Simulation summary

When wurtzite-kesterite copper zinc silicon sulfide is calculated with Boltzmann equation in r2SCAN, the share of the lattice thermal conductivity that is tunnelling between modes in r2SCAN at 300 K is 2.47 %, the ratio of the best direction's lattice thermal conductivity to the worst's at 300 K by the Boltzmann equation in r2SCAN is 1.17, the lattice thermal conductivity in its worst direction at 300 K by the Boltzmann equation in r2SCAN is 5.77 W/(m K), the mean width of the phonons, as a share of their frequency, in r2SCAN at 300 K is 2.6 % and the mean lattice thermal conductivity at 300 K by the Boltzmann equation in r2SCAN is 6.14 W/(m K).
When Cd1 Mg1 O4 Zn2 (I-42m) is calculated with Boltzmann equation in r2SCAN, the share of the lattice thermal conductivity that is tunnelling between modes in r2SCAN at 300 K is 1.09 %, the ratio of the best direction's lattice thermal conductivity to the worst's at 300 K by the Boltzmann equation in r2SCAN is 1.31, the lattice thermal conductivity in its worst direction at 300 K by the Boltzmann equation in r2SCAN is 11.83 W/(m K), the mean width of the phonons, as a share of their frequency, in r2SCAN at 300 K is 1.1 % and the mean lattice thermal conductivity at 300 K by the Boltzmann equation in r2SCAN is 14.25 W/(m K).